{"compound": "ZnKP", "system": "(11-20)-oriented slab, ~8 Å thick, outermost K replaced by Rb", "method": "DFT-LDA", "conduction band minimum below the vacuum level [eV]": 2.4}
{"compound": "wurtzite AlN", "space_group": "P63mc", "system": "(11-20) surface, ending in AlN over AlN, from the bulk band edges", "experimental value": "AlN (P63mc): surface electron affinity 1.9 eV", "method": "hybrid DFT (HSE06)", "conduction band minimum below the vacuum level [eV]": 1.1}
{"compound": "(1 0 0)-oriented HfSr2GeO6 surface", "space_group": "P4/mmm", "system": "outermost layer Sr2O2, subsurface HfGeO4, from the bulk band edges", "method": "hybrid DFT (HSE06)", "conduction band minimum below the vacuum level [eV]": 1.1}
{"compound": "(10-12)-oriented Ba(ClO4)2·3H2O surface", "space_group": "P63/m", "system": "outermost layer O (out of OH2), subsurface OH (out of ClO3H), ClO2 (out of ClO3H), O, 2 O, 2 H (out of OH2) and Cl, from the bulk band edges", "method": "hybrid DFT (HSE06)", "conduction band minimum below the vacuum level [eV]": 1.7}
{"compound": "CdSbO2F", "space_group": "P21/m", "system": "sheet, 2 layers", "method": "DFT-LDA", "conduction band minimum below the vacuum level [eV]": 4.4}
{"compound": "(1 0 1)-oriented SmKF4 surface", "space_group": "Pnma", "system": "outermost layer F, subsurface a half layer of F, K, a half layer of F and Sm, from the bulk band edges", "method": "hybrid DFT (HSE06)", "remark": "4f levels left out", "conduction band minimum below the vacuum level [eV]": -0.2}
{"compound": "(1 1 0)-oriented GaScAg2Se4 surface", "space_group": "I-4", "system": "outermost layer Se, subsurface AgSc, from the bulk band edges", "method": "hybrid DFT (HSE06)", "conduction band minimum below the vacuum level [eV]": 4.8}
{"compound": "AlAsSiS", "space_group": "P3m1", "system": "free-standing 2D crystal, 2-layer-thick film", "method": "HSE06+D3", "remark": "doubtful", "conduction band minimum below the vacuum level [eV]": 4.5}
{"compound": "(2 0 -1)-oriented PtSr2SbO6 surface", "space_group": "C2/m", "system": "outermost layer a half layer of O, subsurface a half layer of Sb, a half layer of O and Sr, from the bulk band edges", "method": "hybrid DFT (HSE06)", "conduction band minimum below the vacuum level [eV]": 4.9}
{"compound": "HgZnO2", "space_group": "R-3m", "system": "(11-20) surface, 8.0 Å film", "method": "DFT-LDA", "conduction band minimum below the vacuum level [eV]": 4.9}
{"compound": "SmCuO2", "space_group": "R-3m", "system": "(01-15) surface, ending in half a plane of SmO2 over Cu, from the bulk band edges", "method": "DFT (r2SCAN)", "remark": "4f levels left out", "conduction band minimum below the vacuum level [eV]": 2.4}
{"compound": "(01-15)-oriented Ru3Nb2Ge2 surface", "space_group": "R3m", "system": "outermost layer Ge, subsurface Ru and Nb, from the bulk band edges", "method": "DFT (r2SCAN)", "conduction band minimum below the vacuum level [eV]": 4.3}
{"compound": "C12H12BN8Tl", "space_group": "P-1", "system": "(100) surface, ending in Tl over H, from the bulk band edges", "method": "hybrid DFT (HSE06)", "conduction band minimum below the vacuum level [eV]": 0.9}
{"compound": "(1 0 0)-oriented ordered Cd0.25Zn0.75O surface", "space_group": "Pmn21", "system": "outermost layer O, subsurface 2 Zn, from the bulk band edges", "method": "hybrid DFT (HSE06)", "conduction band minimum below the vacuum level [eV]": 5.2}
{"compound": "(1 1 1)-oriented AuCoF6 surface", "space_group": "P-1", "system": "outermost layer F (out of CoAuF2), subsurface a half layer of F, a half layer of F, CoAuF (out of CoAuF2) and 2 F, from the bulk band edges", "method": "r2SCAN+U+rVV10", "conduction band minimum below the vacuum level [eV]": 7.8}
{"compound": "SrSiO3 (strontium metasilicate)", "space_group": "Pna21", "system": "(0 1 0) facet, slab thickness = 11.3 Å", "method": "DFT (PBEsol)", "conduction band minimum below the vacuum level [eV]": 1.6}